Task: estimate the DFT-PBEsol result for monoclinic Hf1 Sn1 Ta1 W1 (Pm).
Answer: cell volume V 151.5 Å³, number of formula units Z 2 and volume per atom 18.94 Å³

Q: What does r2SCAN+rVV10 give for BaSeS (Cc)?
A: The cell volume V is 373.8 Å³ and the number of formula units Z is 4.

Q: What does EAM (force field) give for tetragonal Fe2 Ni1 Pd1 (P4/mmm)?
A: The cell volume V is 49.86 Å³ and the number of formula units Z is 1.

Task: estimate the DFT-r2SCAN result for tetragonal Ge3 Ta1 Ti4 (I4/mcm).
Answer: cell volume V 516.2 Å³ and number of atoms in the cell 32

Q: What does MACE-MPA-0 (machine-learned potential) give for orthorhombic Cu1 Hf1 Pt2 (Pmmn)?
A: The cell volume V (Z = 2) is 126.0 Å³.

Task: estimate the DFT-r2SCAN result for hexagonal La1 Ni1 Si1 (P6_3/mmc).
Answer: cell volume V (Z = 2) 123.5 Å³ and volume per atom 20.58 Å³

Task: estimate the DFT-r2SCAN result for orthorhombic Ge3 Sn1 V12 (Pmmm).
Answer: cell volume V 219.5 Å³ and number of formula units Z 1

Q: What does DFT-PBE give for L12 LuPt3 (Pm-3m)?
A: The cell volume V (Z = 1) is 68.12 Å³.

Task: estimate the CAM-B3LYP result for trigonal Hg5 Mg1 S3 Se3 (P3m1).
Answer: cell volume V 327.4 Å³, number of formula units Z 1 and volume per atom 27.29 Å³

Q: What does DFT-HSE06 give for rhombohedral ThNF (thorium nitride fluoride) (R-3m)?
A: The cell volume V (hexagonal axes, Z = 6) is 281.0 Å³.

Q: What does HISS give for cubic Ba1 Sr1 Zn1 (F-43m)?
A: The cell volume V is 542.4 Å³ and the number of formula units Z is 4.

Q: What does r2SCAN+rVV10 give for tetragonal Ta5 Te2 (I4/mmm)?
A: The cell volume V (14 atoms) is 296.0 Å³.

Task: estimate the PET-MAD-S 1.6 (machine-learned potential) result for orthorhombic C1 N4 Si2 (Aea2).
Answer: cell volume V 369.3 Å³ and number of atoms in the cell 28

Q: What does r2SCAN+rVV10 give for stumpflite (PtSb)?
A: The cell volume V is 82.60 Å³, the number of atoms in the cell is 4 and the volume per atom is 20.65 Å³.

Task: estimate the SCAN+rVV10 result for Sr2SnO4 (Cmce).
Answer: cell volume V (Z = 4) 414.0 Å³

Task: estimate the DFT-r2SCAN result for orthorhombic Al4 Ni1 Ru3 (Cmmm).
Answer: cell volume V (Z = 2) 207.0 Å³ and volume per atom 12.94 Å³

Task: estimate the DFT-r2SCAN result for LiNbO3-type ZnPbO3 (R3c).
Answer: cell volume V (hexagonal axes, 30 atoms) 368.7 Å³

Task: estimate the DFT-PBEsol result for ScTi6Nb (P-6m2).
Answer: cell volume V 140.0 Å³ and number of atoms in the cell 8

Q: What does DFT-r2SCAN give for orthorhombic Ga2 La1 Pd2 Pt1 (Cmmm)?
A: The cell volume V is 219.6 Å³ and the number of formula units Z is 2.

Task: estimate the PET-OMat-S (machine-learned potential) result for Co2TaSi3 (P-4m2).
Answer: cell volume V 84.15 Å³, number of atoms in the cell 6 and volume per atom 14.03 Å³

Task: estimate the DFT-r2SCAN result for Th3In (Pm-3m).
Answer: cell volume V (4 atoms) 121.7 Å³

Task: estimate the PET-MAD-S 1.6+D3(BJ) (machine-learned potential) result for Ag4ClI3 (P3m1).
Answer: cell volume V 240.6 Å³, number of atoms in the cell 8 and volume per atom 30.07 Å³

Q: What does rigid-ion Morse (force field) give for BaTiO3 (C2/m)?
A: The cell volume V (20 atoms) is 340.2 Å³.

Q: What does MACE-MPA-0 (machine-learned potential) give for ZrTa2N3 (C2/m)?
A: The cell volume V is 274.4 Å³, the number of formula units Z is 4 and the volume per atom is 11.43 Å³.